Computed values

| formula | space group | functional | result |
|---|---|---|---|
| Rh6ZnAs4 | P-6m2, no. 187 | r2SCAN | states at the Fermi level per eV per atom of its element (Rh 4d) 0.48; states at the Fermi level per eV per atom of its element (Zn 3d) 0.005; states at the Fermi level per eV per atom of its element (As 4s) 0.059; states at the Fermi level per eV per atom of its element (As 4p) 0.20 |
| ZrTiMn4 | C2/m | r2SCAN | states at the Fermi level per eV per atom of its element (Zr 4d) 0.50; states at the Fermi level per eV per atom of its element (Ti 3d) 0.57; states at the Fermi level per eV per atom of its element (Mn 3d) 0.34 |